DFT-r2SCAN run on ordered Ga0.2Al0.8As (space group No. 160) (remark: without LO-TO splitting) finished: ω_max(Γ) = 390 cm-1
DFT-r2SCAN run on CaPbTe2 (space group P4/mmm) finished: calculated direct band gap = 1.341 eV